Calculated properties

DFT-HSE06 predicts that the (10-10) surface of Nb2Co3Sn (P63/mmc) (8.6 Å film) has a calculated band gap of 0.00 eV.
PBE0 gives LuZn2Hf2F15 (R3c) a calculated band gap of 9.09 eV.
DFT-r2SCAN gives Ba3Ag2Sn3 (Cmcm) a calculated band gap of 0.00 eV.
G₀W₀@PBE gives Cd3Cs2Te4 (Ibam, no. 72) (r2SCAN+rVV10 optimized structure) a calculated band gap of 2.72 eV. Measurements on it find a band gap of 2.45 eV (single crystal, direct, undoped).